Calculated properties

| formula | functional | remark | interlayer normal stiffness [GPa/nm] |
|---|---|---|---|
| bilayer LiReO2F4 | r2SCAN+rVV10 | this method failed a lab check: normal stiffness | 69.2 |